First-principles data

Within HSE06 hybrid DFT, Ba2AlTaO6 (barium aluminum tantalate) (#166) is found to have a calculated band gap of 5.04 eV.

PtSO4 (P42/m) was studied in r2SCAN meta-GGA, where its incompressibility equals 37 GPa.

Cu2GaSe3 (#9) was studied in r2SCAN meta-GGA, where its gallium electric field gradient (Vzz) equals -2.41 ×10²¹ V/m², its EFG asymmetry (Ga) equals 0.85, its Ga quadrupolar coupling constant CQ (absolute value) equals 9.95 MHz and its highest Ga NQR frequency equals 5.54 MHz.

KNaOsO4 (#82) was studied in r2SCAN shifted to the HSE06 gap, where its energy at which direct absorption first reaches 1 per micrometre equals 2.78 eV, its calculated energy difference ΔE (absorption onset minus band gap) equals 0.23 eV, its energy at which direct absorption first reaches 10 per micrometre equals 3.10 eV, its direct optical absorption coefficient α at λ = 589 nm equals 0.00 per μm and its theoretical maximum power conversion efficiency of a 0.5 μm thick solar cell from direct absorption equals 5.7 %.